DFT results

skutterudite Co2Sn3Se3; r²SCAN; heat of formation: -0.35 eV atom⁻¹
lithium hexafluorotantalate (LiTaF6) (R-3, no. 148), missing fluorine atom; r2SCAN with HSE06 band edges; full width at half maximum of the emission band at 300 K for hole capture at charge 0: 0.82 eV
InPO4·H2O (P-1), holes; r2SCAN + SOC (remark: The holes are so heavy that they may hop rather than move in bands, which the calculation assumes); thermoelectric power (TEP) at 600 K with doping of 1e+18 per cubic centimetre: 799 μV/K; thermoelectric power (TEP) at 600 K with doping of 1e+19 per cubic centimetre: 600 μV/K; thermoelectric power (TEP) at 600 K with doping of 1e+20 per cubic centimetre: 402 μV/K; thermoelectric power (TEP) at 600 K with doping of 1e+21 per cubic centimetre: 204 μV/K
TaNb6Pd (I4/mmm); HSE06 (remark: without LO-TO splitting); ω_max(Γ): 244 1/cm
Y2Pd5Ga3 (Cmc2_1, no. 36); r²SCAN; free-carrier plasma frequency: 3.12 eV; rms band velocity at the Fermi level: 3.96 ×10⁵ m/s; resistivity–mean free path product (ρλ): 22.9 ×10⁻¹⁶ Ω m²; minimum plasma frequency: 1.95 eV; max. plasma freq.: 4.27 eV; ρ_0λ along the best axis: 12.3 ×10⁻¹⁶ Ω m²
ordered Ta0.5Nb0.5Au (Cmm2, no. 35); r²SCAN; bandwidth of hyperbolic dispersion: 0.00 eV; average interband ε₂ between 800 and 2500 nm: 31
BaBi2ZrO6 (R-3, no. 148); r²SCAN; lowest ω_opt(Γ) (< 0 if imaginary): 56.34 1/cm; direction-averaged optical dielectric constant: 4.628; long-wavelength index of refraction (isotropic average): 2.151; Δn (n_e − n_o): -0.030
Na2MnI6 (Fm-3m, no. 225); r²SCAN; net magnetization: 0.35 μ_B/atom